{"compound": "InVO3", "space_group": "Pnma", "method": "SevenNet-0 (machine-learned potential)", "cell volume V [Å³]": 229.8, "number of atoms in the cell": 20}